Calculated properties

Compound; Symmetry; Case; Functional; Remark; Result
La5Sb4Te; Immm, No. 71; -; r2SCAN+rVV10; -; "reflectance (450 nm) 36 %; reflectance (550 nm) 37 %; reflectance (633 nm) 35 %; reflectance (650 nm) 36 %"
Co3Ga2; R-3m; (10-11) surface; r²SCAN; -; surface energy 1.57 J/m2
C12H18NiO4; P-1, No. 2; -; r2SCAN+rVV10; -; "nearest neighbours (H–C) 1.09 Å; nearest neighbours (C–O) 1.28 Å; nearest neighbours (C–C) 1.40 Å; nearest neighbours (Ni–O) 1.82 Å"
Cs2S2O8; P21/c; -; r²SCAN; -; electron mass (at 6° from a) 12 m_e
In3IrRh2Y3; P-62m, No. 189; -; r²SCAN; -; "reflectance (450 nm) 53 %; reflectance (550 nm) 47 %; reflectance (633 nm) 45 %; reflectance (650 nm) 46 %"
CuNd2KS4; Cmcm, No. 63; (130) surface plane, half a plane of Cu termination above K; r²SCAN; -; outer atoms move out from slab middle (Cu) -0.61 Å
Pmmm KAuO2(011) on Cmcm BaZnOS(110); -; -; r2SCAN+rVV10 with HSE06 band edges; -; "valence offset (film less substrate) -1.61 eV; conduction offset (film less substrate) -2.09 eV"
MnGeO; Pmn21; -; r²SCAN; -; "field gradient Vzz (Mn) -1.15 ×10²¹ V/m²; field gradient's asymmetry (Mn) 0.50; quadrupole coupling size (Mn) 9.16 MHz; highest NQR line (Mn) 2.63 MHz; field gradient Vzz (Ge) -16.6 ×10²¹ V/m²; field gradient's asymmetry (Ge) 0.43"
Y4SbSe3; I4/mmm, No. 139; -; GGA-PBEsol; -; volume 24.5 Å³/atom
orthorhombic FeP2(101)/cubic CdS(100) stack; -; -; r2SCAN+rVV10; -; "work of separation 1.62 J/m²; shortest distance across 2.10 Å; interface dipole -1.34 eV"
Al4Cu3Ru; P4/mmm, No. 123; -; GGA-PBEsol; -; volume 13.0 Å³/atom
melt-quenched amorphous Al16.9Si14.5Y6Ti2.8O41.2N18.5; -; -; r²SCAN; a learned potential made the glass; formation energy -2.536 eV/atom
Sc2NiGa2; Amm2; -; r²SCAN; -; bulk modulus 93 GPa
cubic BaF2(111)/rhombohedral Fe2O3(0001) stack; -; -; r2SCAN+rVV10; -; "work of separation 0.799 J/m²; shortest distance across 1.99 Å; interface dipole -0.292 eV"
orthorhombic YScO3(110) with a rhombohedral Ga2O3(01-12) overlayer; -; -; r2SCAN+rVV10 with HSE06 band edges; -; "valence offset (film less substrate) -0.94 eV; conduction offset (film less substrate) -2.61 eV"
Nb2CoS4; Pnnm, No. 58; -; r²SCAN; -; bulk modulus 101 GPa
W3O6(P2O7); P-62m; -; r2SCAN+rVV10; -; magnetic moment 0.00 μB/atom
LaCu4P3; P4/nmm; -; r²SCAN; -; "superconducting temperature at other mu star (0.10) 0.00 K; superconducting temperature at other mu star (0.16) 0.00 K"
TaIr3Ba4O12; R-3m, No. 166; -; r2SCAN shifted to the HSE06 gap; -; "refractive index at long wavelengths 2.59; electronic permittivity 6.69; refractive index at 589 nm 3.06; birefringence at long wavelengths 0.835; birefringence at 589 nm 2.268; onset of direct absorption at 1 per μm 1.71 eV"
ScYLa2; R3m, No. 160; (11-20) surface plane, 7.0 Å thick film; GGA-PBEsol; -; surface energy 1.00 J/m2
Ta3LaSr3O12; R3m, No. 160; negative charge carriers (e⁻); HSE06 + SOC; -; "highest power factor over relaxation time (300 K) 8.9 ×10¹⁰ W/(m K² s); highest power factor over relaxation time (600 K) 26 ×10¹⁰ W/(m K² s); highest power factor over relaxation time (900 K) 44 ×10¹⁰ W/(m K² s)"
strontium metavanadate (SrV2O6); C2/c, No. 15; -; r2SCAN+U; -; "shear modulus 11 GPa; Young's modulus 29 GPa"
tetragonal CuGaS2(101) with a cubic KF(100) overlayer; -; -; r2SCAN+rVV10 with HSE06 band edges; -; "valence offset (film less substrate) -3.10 eV; conduction offset (film less substrate) 3.12 eV"
SnAu2F8; P-1, No. 2; -; r2SCAN+rVV10; -; "bulk over shear modulus 2.34; longitudinal sound speed 2.78 km/s; transverse sound speed 1.45 km/s; mean sound speed 1.62 km/s; Debye temperature 199 K; minimum lattice thermal conductivity 0.54 W/(m K)"
In2MgF4; C2/c, No. 15; (010) surface plane, 2 In termination above 2 F and MgF2, from the bulk band edges; r²SCAN; -; surface electron affinity 2.93 eV
Mg2Hg2Te3I2; I-4m2; -; Meep, on r2SCAN+rVV10 with the gap of HSE06; -; "wire-grid extinction ratio at 193 nm 30.6 dB; wire-grid transmittance at 193 nm 27 %"
Na2RbAsS4; I-42m, No. 121; -; r2SCAN + SOC; -; "valence spin splitting 2 meV; valence spin splitting coefficient α 0.06 eV Å; conduction spin splitting 0.00 meV"
TcTlCsF6; P42nm, No. 102; -; r2SCAN shifted to the HSE06 gap; -; "refractive index at 589 nm (across c) 1.57; refractive index at 589 nm (along c) 1.59"
PtY6Sb2; P-62m, No. 189; -; r2SCAN+rVV10; -; magnetic moment 0.48 μB/atom
Ni9Ti2Ge; P4/mmm, No. 123; -; r²SCAN; -; "unscreened plasma energy of free electrons 1.85 eV; least unscreened plasma energy over polarisations 1.31 eV; lowest plasmon 15.54 eV; plasmonic quality −ε1/ε2 at 633 nm 0.25; sunlight absorbed by an opaque piece 36 %; daylight through a 10 nm film 13 %"
chalcopyrite zinc silicon arsenide; -; -; r2SCAN + SOC; -; undoped conductivity over relaxation time (900 K) 0.0018 ×10¹⁸ per Ω m s
ordered Cd0.2Zn0.8O; I-4m2, No. 119; -; r2SCAN shifted to the HSE06 gap; -; "refractive index at 589 nm (across c) 2.33; refractive index at 589 nm (along c) 2.41"